Computed values

| Crystal | Space group | System | Functional | Remark | Result |
|---|---|---|---|---|---|
| TbErAg2Se4 | Cmm2 | - | DFT-r2SCAN | - | DOS effective mass m_d* of the conduction band 0.44 m_e; effective density of states for electrons at room temperature 7.4e+18 cm⁻³; E_CB2 − E_CB1 0.23 eV; hole mass 0.59 m_e; density of states effective mass of holes 0.57 m_e; effective density of states for holes at room temperature 1.1e+19 cm⁻³ |
| F₅O₇V₄ | P1 | - | r²SCAN+U and HSE06 | signs depend on the cell's orientation | piezo constant e31 -0.59 C/m2; piezo constant e32 -0.52 C/m2; piezo constant e33 -0.76 C/m2; piezo constant e34 -0.19 C/m2; piezo constant e35 0.48 C/m2; piezo constant e36 0.01 C/m2 |
| Al₃Si (aluminum silicide) | Pmma | - | DFT-r2SCAN | - | mass density 2.65 g/cm3; E_compound − E_competing phases 59 meV atom⁻¹; energy of cohesion 3.80 eV atom⁻¹; total DOS at the Fermi energy 0.30 per eV per atom |
| alpha-aluminum oxide | - | aluminum-site niobium | DD-RSH-CAM | - | (2+/+) CTL above the VBM 4.38 eV; (2+/+) CTL below the CBM 5.67 eV; (+/0) CTL above the VBM 5.67 eV; (+/0) CTL below the CBM 4.38 eV; (0/−) CTL above the VBM 8.03 eV; (0/−) CTL below the CBM 2.02 eV |
| neodymium tungstate | C2/c | - | DFT-HSE06 | 4f levels left out | theoretical E_gap 5.32 eV |
| LuCuO₃ (lutetium copper oxide) | Pnma | - | HSE06, on the structure from r²SCAN+U | - | electronic part of the relative permittivity (ε_el) 8.97 |
| CsMgSbBr6 | P312 | - | PET-OMat-S (machine-learned potential) | - | lowest q = 0 optical phonon frequency ν_opt (minus sign if imaginary) 29.61 1/cm |
| neodymium dititanate | Fd3̄m | - | DFT-r2SCAN | - | ΔH_f -3.55 eV atom⁻¹ |
| Sc₃Bi₂Se (scandium bismuth selenide) | Fddd | - | DFT-r2SCAN | - | net spin moment 0.00 Bohr magnetons per atom |
| Na3UGe2Se6 | C2/m | - | r²SCAN+rVV10 shifted to the HSE06 gap | - | RI (long-wavelength limit) 2.93; electronic part of the relative permittivity (ε_el) 8.57; RI at 589 nm 3.35; optical birefringence (λ → ∞) 0.471; optical anisotropy Δn (589 nm) 0.710; threshold energy for direct absorption of 1 per micrometer 1.64 eV |
| Mn2TiO6 | C2/m | - | r²SCAN+U+rVV10 | - | hole effective mass at 13° from the normal to the bc plane 2.9 m_e; m_h* along b 4.0 m_e; hole effective mass at 13° from the c axis 6.0 m_e |
| Y-Hf-Pd-Al compound YHfPd₄Al₂ | P6̄m2 | - | PBEsol + SOC | - | Fermi velocity v_F (rms) 0.49 ×10⁶ m/s; logarithmic average phonon frequency ω_log 14 meV; ħω̄_2 18 meV; electron-phonon coupling constant λ times mean square phonon energy 120 meV²; phonon energy ħω where cumulative λ(ω) reaches λ/2 15 meV; highest phonon energy ħω_max 39 meV |
| C₃H₁₀CdCl₃N | Pnma | - | r²SCAN+rVV10 | - | electron effective mass along b 0.69 m_e; m_e*[100] 0.90 m_e; electron effective mass along c 1.1 m_e |
| Sc₂V₂O₇ (scandium vanadium oxide) | Fd3̄m | - | r²SCAN+U | - | mean atomic spin moment of vanadium including its induced spin density 1 Bohr magnetons |
| La-Ni-Ga compound LaNiGa | C2/m | - | DFT-r2SCAN | - | real part of the relative permittivity at 633 nm 1.2; ε″(633 nm) 19 |
| CuNiCr₂O₈ (copper nickel chromium oxide) | C2/m | - | r²SCAN+U shifted to the HSE06 gap | - | RI (long-wavelength limit) 2.27; electronic part of the relative permittivity (ε_el) 5.17; RI at 589 nm 2.39; optical birefringence (λ → ∞) 0.087; optical anisotropy Δn (589 nm) 0.112; threshold energy for direct absorption of 1 per micrometer 2.79 eV |
| CaSn₂O₃ (calcium tin oxide) | Pnma | - | r²SCAN+rVV10 | - | elastic tensor component C11 136 GPa; elastic tensor component C12 11.8 GPa; elastic tensor component C13 20.5 GPa; elastic tensor component C22 42.5 GPa; elastic tensor component C23 11.9 GPa; elastic tensor component C33 58.7 GPa |
| thulium oxyiodide | P4/nmm | - | Boltzmann equation in r²SCAN+D4 | - | proportion of κ_L due to wave-like phonon tunnelling at room temperature (Boltzmann equation, r2SCAN) 2.00 %; mean κ_lat at room temperature obtained by solving the phonon Boltzmann equation with r2SCAN force constants 5.47 W/m-K; mean phonon Γ/ω (r2SCAN+vdW, 300 K) 2.1 %; minimum principal component of κ_ph(300 K) from the BTE at the r²SCAN level 0.53 W/m-K; r2SCAN+rVV10 anisotropy ratio (max/min) of the lattice thermal conductivity at room temperature 14.84 |
| La-Co-Al compound La₃Co₂Al₃ | C2/m | (100)-oriented surface, top layer LaAl, then Al | DFT-r2SCAN | - | E_vac − E_F 3.03 eV |
| Pd-Ni-Ga compound Pd₂NiGa | P4/mmm | - | DFT-HSE06 | - | lowest q = 0 optical phonon frequency ν_opt (minus sign if imaginary) 114.9 1/cm |
| lanthanum orthoantimonate | P2₁/c | oxygen monovacancy, site 4e at 0.09 0.12 0.33 | DD-RSH-CAM | further charges may be stable | (2+/0) CTL above the VBM 3.84 eV; (2+/0) CTL below the CBM 2.72 eV |
| InMo4S8 | F-43m | - | DFT-r2SCAN | - | ΔH_f -0.89 eV atom⁻¹ |
| YHfRu2 | P4/mmm | - | DFT-r2SCAN | - | average net Bader charge per Y atom 1.52 e; average net Bader charge per Hf atom 1.48 e; average net Bader charge per Ru atom -1.50 e |
| Sc-Mg-Rh compound ScMgRh | Pnma | - | DFT-r2SCAN | - | real part of the relative permittivity at 633 nm -4.7; ε″(633 nm) 21 |